| compound | theory | remark | result |
|---|---|---|---|
| amorphous Pb0.46Ga0.4Te0.14Ox | r2SCAN+rVV10 | a learned potential made the glass; this method failed its lab check; its conductivities tend to be low | Allen-Feldman thermal conductivity at 100 K 0.240 W/(m·K); Allen-Feldman thermal conductivity at 150 K 0.300 W/(m·K); Allen-Feldman thermal conductivity at 200 K 0.341 W/(m·K); Allen-Feldman thermal conductivity at 250 K 0.369 W/(m·K); Allen-Feldman thermal conductivity at 400 K 0.413 W/(m·K); Allen-Feldman thermal conductivity at 500 K 0.426 W/(m·K) |
| amorphous Si–Sb–Se (16 at.% Si, 20 at.% Sb and 64 at.% Se) | r2SCAN+rVV10 | a learned potential made the glass; this method failed its lab check; its conductivities tend to be low | Allen-Feldman thermal conductivity at 600 K 0.146 W/(m·K) |
| amorphous Si60Mg40 oxynitride with 51% N | r2SCAN+rVV10 | a learned potential made the glass; this method failed its lab check; its conductivities tend to be low | Allen-Feldman thermal conductivity at 100 K 0.508 W/(m·K); Allen-Feldman thermal conductivity at 150 K 0.782 W/(m·K); Allen-Feldman thermal conductivity at 200 K 0.981 W/(m·K); Allen-Feldman thermal conductivity at 250 K 1.12 W/(m·K); Allen-Feldman thermal conductivity at 400 K 1.37 W/(m·K); Allen-Feldman thermal conductivity at 500 K 1.45 W/(m·K) |
| amorphous TaHfAlOx (Ta:Hf:Al = 80:14:6) | r2SCAN+rVV10 | a learned potential made the glass; this method failed its lab check; its conductivities tend to be low | Allen-Feldman thermal conductivity at 600 K 0.784 W/(m·K) |